Calculations on tetragonal Ir4RuTi5 [P4/mmm] with r2SCAN meta-GGA yield an electric field gradient (EFG) Vzz at ruthenium nuclei of -3.23 ×10²¹ V/m², an electric field gradient asymmetry η at the ruthenium nucleus of 0.00, a magnitude of CQ(Ru) of 35.9 MHz and a highest ν_NQR(Ru) of 10.8 MHz.
Calculations on triclinic Ag2Cl8CsTc [P-1] with r²SCAN+rVV10 yield an electric field gradient (EFG) Vzz at technetium nuclei of 1.75 ×10²¹ V/m², an electric field gradient asymmetry η at the technetium nucleus of 0.42, a magnitude of CQ(Tc) of 5.45 MHz and a highest ν_NQR(Tc) of 0.896 MHz.
With r²SCAN+rVV10, we obtain for monoclinic Cd(H2PO4)2·2H2O [P21/c] an electric field gradient (EFG) Vzz at cadmium nuclei of 2.29 ×10²¹ V/m², an electric field gradient asymmetry η at the cadmium nucleus of 0.45, an electric field gradient (EFG) Vzz at phosphorus nuclei of 3.39 ×10²¹ V/m² and an electric field gradient asymmetry η at the phosphorus nucleus of 0.79.
With r2SCAN meta-GGA, we obtain for monoclinic MnNi2Te3 [C2/m] an electric field gradient (EFG) Vzz at manganese nuclei of -2.54 ×10²¹ V/m², an electric field gradient asymmetry η at the manganese nucleus of 0.06, a magnitude of CQ(Mn) of 20.3 MHz and a highest ν_NQR(Mn) of 6.09 MHz.
With r2SCAN meta-GGA, we obtain for rhombohedral potassium fluoroboratoberyllate [R32] an electric field gradient (EFG) Vzz at potassium nuclei of 2.87 ×10²¹ V/m², an electric field gradient asymmetry η at the potassium nucleus of 0.00, a magnitude of CQ(K) of 4.18 MHz, a highest ν_NQR(K) of 2.09 MHz, an electric field gradient (EFG) Vzz at beryllium nuclei of -0.187 ×10²¹ V/m² and an electric field gradient asymmetry η at the beryllium nucleus of 0.00.
With r2SCAN meta-GGA, we obtain for monoclinic Ag2Sb [C2/m] an electric field gradient (EFG) Vzz at antimony nuclei of 8.29 ×10²¹ V/m², an electric field gradient asymmetry η at the antimony nucleus of 0.50, a magnitude of CQ(Sb) of 109 MHz and a highest ν_NQR(Sb) of 31.3 MHz.
Calculations on monoclinic Cl6PbRb2Sn [P21/c] with r²SCAN+rVV10 yield an electric field gradient (EFG) Vzz at rubidium nuclei of -1.60 ×10²¹ V/m², an electric field gradient asymmetry η at the rubidium nucleus of 0.16, a magnitude of CQ(Rb) of 5.17 MHz, a highest ν_NQR(Rb) of 2.60 MHz, an electric field gradient (EFG) Vzz at lead nuclei of 2.02 ×10²¹ V/m² and an electric field gradient asymmetry η at the lead nucleus of 0.94.
Calculations on tetragonal H6MgNa2Pd [P4/mmm] with r2SCAN meta-GGA yield an electric field gradient (EFG) Vzz at sodium nuclei of 0.24 ×10²¹ V/m², an electric field gradient asymmetry η at the sodium nucleus of 0.00, a magnitude of CQ(Na) of 0.600 MHz, a highest ν_NQR(Na) of 0.300 MHz, an electric field gradient (EFG) Vzz at magnesium nuclei of 1.66 ×10²¹ V/m² and an electric field gradient asymmetry η at the magnesium nucleus of 0.00.